Calculated properties

When Co2PtNi2Al5 [P4mm] is calculated with SevenNet-l3i5 (machine-learned potential), the unit cell volume is 124.7 Å³ and the number of formula units Z is 1.
When Ni1 Si8 Ti7 [No. 6] is calculated with r2SCAN, the unit cell volume (Z = 1) is 231.0 Å³.
When LaRhPdP [Cmcm] is calculated with PBEsol, the unit-cell volume is 293.0 Å³ and the number of formula units Z is 4.
When Ag3 Co3 S5 Se1 [No. 8] is calculated with r²SCAN+rVV10, the cell volume is 416.9 Å³ and the number of formula units Z is 2.
When Ba2Sr3Mg3 [Immm] is calculated with r2SCAN, the unit cell volume is 692.6 Å³ and the number of formula units Z is 2.
We ran PBE on Ba1 O6 Sr1 Ti2 [No. 123] and found that its cell volume is 126.7 Å³ and its number of atoms in the cell is 10.
We ran r2SCAN on CaRhNiPb2 [I-4m2] and found that its volume of the unit cell (10 atoms) is 224.1 Å³.
We ran r²SCAN+rVV10 on LaO [P3m1] and found that its unit cell volume is 245.4 Å³ and its number of atoms in the cell is 12.